## K2ZnGeSe4 [I-42m]
r2SCAN meta-GGA results
cell volume (Z = 2): 422.4 Å³

## SiGe [P63/mmc]
DFT (PBE) results
unit cell volume: 73.19 Å³
number of formula units Z: 2
volume per atom: 18.30 Å³